First-principles data

rVV10 gives W2VSnS8 in Imm2 (-1.5% biaxial strain in the (010) plane) a mean atomic volume of 19.2 Å³ per atom.

GFN1-xTB (tight binding) predicts that SnGe4Si in Imm2 (at 4.5 GPa) has a mean atomic volume of 23.8 Å³ per atom.

PET-OMAD-S (machine-learned potential) predicts that HfZr2Pt3Ga3 in Amm2 has a mean atomic volume of 17.1 Å³ per atom.

r²SCAN gives Pd6CuAl2 in Fmmm a mean atomic volume of 14.1 Å³ per atom.

r2SCAN+rVV10 gives Zn5S3F4 in P-4m2 a mean atomic volume of 16.2 Å³ per atom.

SevenNet-l3i5 (machine-learned potential) predicts that Y4AuAsSe2 in P2/m has a mean atomic volume of 25.3 Å³ per atom.

r²SCAN predicts that La3TiIn12 in P4/mmm has a mean atomic volume of 25.7 Å³ per atom.

r2SCAN+U+rVV10 gives Cu2SiC2O2F6 in P-3 a mean atomic volume of 17.0 Å³ per atom.

SevenNet-0 (machine-learned potential) gives Ba3RuFe2O9 in P-3m1 a mean atomic volume of 13.5 Å³ per atom.

r²SCAN predicts that Ti2NbRu3 in P4/mmm has a mean atomic volume of 14.8 Å³ per atom.

GGA-PBEsol gives Sr2As in I4/mmm a mean atomic volume of 31.6 Å³ per atom.

r²SCAN gives ScTi2Sn in Cmcm a mean atomic volume of 20.5 Å³ per atom.